Simulation summary

When hexagonal Hf4InGaC2 (P-6m2) is calculated with DFT-r2SCAN, the elastic stiffness constant C11 is 305 GPa, the elastic stiffness constant C12 is 71.5 GPa, the elastic stiffness constant C13 is 70.8 GPa, the elastic stiffness constant C33 is 267 GPa and the elastic stiffness constant C44 is 95.9 GPa.

When orthorhombic ZrTiAl (Cmcm) is calculated with DFT-r2SCAN, the Zr 4d partial density of states at the Fermi level per eV per Zr atom is 0.70, the Ti 3d partial density of states at the Fermi level per eV per Ti atom is 0.96 and the Al 3p partial density of states at the Fermi level per eV per Al atom is 0.25.

When Cs2Zn2Si8O19 (C2) is calculated with DFT-r2SCAN, the average atomic basin volume of cesium from Bader analysis is 31.6 Å3, the average atomic basin volume of zinc from Bader analysis is 10.8 Å3, the average atomic basin volume of silicon from Bader analysis is 2.7 Å3 and the average atomic basin volume of oxygen from Bader analysis is 17.3 Å3.

When rhombohedral Pd2Pt2Cu (R-3m) is calculated with DFT-r2SCAN, the ⟨ε2^inter⟩ (800–2500 nm) is 71.